With r2SCAN, we obtain for CaGe2 in I41/amd a unit cell volume (Z = 4) of 275.2 Å³. Calculations on ScAu₆Zn in P4/mmm with r2SCAN yield a unit cell volume of 139.8 Å³ and a number of formula units Z of 1. With HSE06, we obtain for Zr2CO in R-3m a unit cell volume (hexagonal axes) of 149.9 Å³ and a number of formula units Z of 3. With LDA, we obtain for Ag₂Fe₂TeS₃ in C2 (remark: not the ground state; doubtful) a unit cell volume of 293.4 Å³ and a number of atoms in the cell of 16. Calculations on Hf₆CoIr₅ in P2/m with r2SCAN yield a unit cell volume of 206.5 Å³ and a number of atoms in the cell of 12. With r2SCAN+rVV10, we obtain for TlTeBrCl₆ in P3m1 a unit cell volume of 329.9 Å³, a number of atoms in the cell of 9 and a volume per atom of 36.66 Å³. With r2SCAN+U, we obtain for Ni₁₁Fe₂O₁₄ in P1̄ a unit cell volume (27 atoms) of 255.7 Å³. Calculations on In₂GaSb₃ in P3m1 with PBEsol yield a unit cell volume of 194.1 Å³ and a number of formula units Z of 1. Calculations on AgSe in F4̄3m with r2SCAN yield a unit cell volume of 206.2 Å³, a number of formula units Z of 4 and a volume per atom of 25.77 Å³. With r2SCAN+rVV10, we obtain for SrBe₂N₂ in I4/mcm a unit cell volume (20 atoms) of 234.8 Å³. With r2SCAN+D3(BJ)-ATM, we obtain for hexagonal Pd₂Ge in P6̄2m a unit cell volume (Z = 3) of 134.0 Å³. With PBEsol, we obtain for AgBiO₂ in C2/m a unit cell volume (16 atoms) of 287.7 Å³. With r2SCAN+U, we obtain for NiTiO₃ in R3c a unit cell volume (hexagonal axes, Z = 6) of 303.3 Å³. Calculations on ScGaN2 in R-3m with PBEsol yield a unit cell volume (hexagonal axes) of 123.6 Å³ and a number of formula units Z of 3. Calculations on BaZnO2 in Pna21 with r2SCAN+D3(BJ) yield a unit cell volume of 269.5 Å³, a number of atoms in the cell of 16 and a volume per atom of 16.85 Å³. Calculations on BaTiO₂S in P4/mmm with PET-MAD-S 1.6+D3(BJ) (machine-learned potential) yield a unit cell volume of 79.21 Å³, a number of formula units Z of 1 and a volume per atom of 15.84 Å³. With r2SCAN+D3(BJ), we obtain for Sc₃B₅N₈ in P3m1 a unit cell volume of 160.5 Å³, a number of formula units Z of 1 and a volume per atom of 10.03 Å³. With r2SCAN, we obtain for Ba2NbOS3 in Immm a unit cell volume (14 atoms) of 326.3 Å³. Calculations on PtAlGa in F4̄3m with PBEsol yield a unit cell volume of 205.4 Å³, a number of formula units Z of 4 and a volume per atom of 17.12 Å³. With WC, we obtain for Nb in Fm3̄m a unit cell volume of 73.10 Å³, a number of atoms in the cell of 4 and a volume per atom of 18.27 Å³. With PBEsol, we obtain for Au₂InO₄ in I4₁/a a unit cell volume (28 atoms) of 343.3 Å³ and a volume per atom of 12.26 Å³. With PBEsol, we obtain for WCrSi4 in C2/m a unit cell volume (12 atoms) of 150.6 Å³. Calculations on antiperovskite Ca₃BiN in Pm3̄m with r2SCAN yield a unit cell volume (Z = 1) of 116.6 Å³. Calculations on MnRu2Sn in Fm-3m with r2SCAN (remark: not the ground state) yield a unit cell volume (16 atoms) of 238.6 Å³.